NiBO3 (Pmma) / r2SCAN+rVV10 / net magnetic moment: 0.00 μB per formula unit
tetragonal BeLi2As (#129) / DFT-r2SCAN / total spin moment: 0.00 μB/formula unit
rhombohedral Cr3Fe2O12 (#148) / r2SCAN+U / total spin moment: 0.00 μB per formula unit
cubic PuBiCs2O6 (#225) / DFT-r2SCAN / total spin moment per formula unit: 0.00 μB
orthorhombic HgAgSBr (#51) / r2SCAN+D3 / magnetic moment per formula unit: 0.00 μB
Heusler Co2MnSb (Fm-3m) / DFT-HSE06 / total spin moment per formula unit: 6.03 μB
hexagonal ZnB6N6 (#189) / r2SCANh / total spin moment per formula unit: 0.00 μB
monoclinic CdAg4Ge2S7 (#9) / DFT-r2SCAN / magnetic moment per formula unit: 0.00 μB
orthorhombic Os2NaO2Br6 (#71) / rev-vdW-DF2 / total magnetic moment per formula unit: 0.00 μB
Na2W2O7 (P21/c) / DFT-r2SCAN / net magnetic moment per formula unit: 0.00 μB
monoclinic Co2CsClF5 (#9) / DFT-r2SCAN / total magnetic moment per formula unit: 0.00 μB
monoclinic Bi3K2F11 (#8) / DFT-r2SCAN / net magnetic moment: 0.00 μB/formula unit
orthorhombic CuMnP (#62) / LAK (remark: other calculations of this phase find no net moment) / magnetic moment per formula unit: 2.90 μB
BaLa2Se2F4 (I4/mmm) / DFT-r2SCAN / net moment: 0.00 μB per formula unit
orthorhombic NiRhCr5V (#25) / DFT-r2SCAN (remark: doubtful; another spin order may be lower) / total magnetic moment: 3.60 μB/formula unit
CaSnP2S6 (Pc) / r2SCAN+rVV10 / total spin moment: 0.00 μB per formula unit